When Au3Pd (P-6m2, hexagonal) is calculated with r2SCAN+rVV10, the cell volume V (Z = 1) is 67.00 Å³.

When In4BiSb2Se (I-42m) is calculated with HSE06, the unit cell volume is 573.7 Å³ and the number of formula units Z is 2.

We ran PBEsol on BiCs2Cu (Cmcm, orthorhombic) and found that its volume of the conventional unit cell is 645.3 Å³, its number of atoms in the cell is 16 and its volume per atom is 40.33 Å³.

We ran PET-MAD-S 1.6 (machine-learned potential) on Hg3PbS2Se2 (Cmm2, orthorhombic) and found that its conventional cell volume (16 atoms) is 452.3 Å³ and its volume per atom is 28.27 Å³.

When NbO4Zr (C2/m, monoclinic) is calculated with r²SCAN, the conventional cell volume is 284.2 Å³ and the number of formula units Z is 4.

When BiO12P3Pb3 (Cc, monoclinic) is calculated with r²SCAN, the conventional cell volume is 1132 Å³, the number of formula units Z is 4 and the volume per atom is 14.89 Å³.

We ran PBEsol on Br2F2KRb (Cmcm, orthorhombic) and found that its unit cell volume is 599.0 Å³ and its number of formula units Z is 4.

We ran PBEsol on Al3BP4 (R3m, rhombohedral) and found that its volume of the unit cell (hexagonal axes) is 437.7 Å³ and its number of atoms in the cell is 24.

When Ni6SnV (P4/mmm, tetragonal) is calculated with PBEsol, the cell volume V is 92.82 Å³ and the number of atoms in the cell is 8.

When Ag3CuIn3 (P63/mmc, hexagonal) is calculated with PBEsol, the unit cell volume is 268.1 Å³ and the number of atoms in the cell is 14.

We ran r²SCAN on Li6Mg2Se6Sn (R-3, rhombohedral) and found that its unit cell volume (hexagonal axes, Z = 3) is 894.6 Å³.

We ran LDA on BN (P-6m2, hexagonal) and found that its unit-cell volume (Z = 2) is 33.62 Å³ and its volume per atom is 8.404 Å³.

We ran SevenNet-l3i5 (machine-learned potential) on Al2IrZr (Cmcm, orthorhombic) and found that its unit-cell volume (16 atoms) is 273.6 Å³.

We ran LDA on BiCsNa2 (R-3m, rhombohedral) (remark: doubtful: it relaxed to a cell whose proportions differ from the given one's by over 8%) and found that its unit cell volume (hexagonal axes, Z = 3) is 418.2 Å³.

When GeLi4N6SnSr3 (Cm, monoclinic) is calculated with LDA, the unit cell volume (30 atoms) is 398.7 Å³.

When O3SrTi (Amm2, orthorhombic) is calculated with PBEsol, the unit-cell volume (10 atoms) is 118.4 Å³.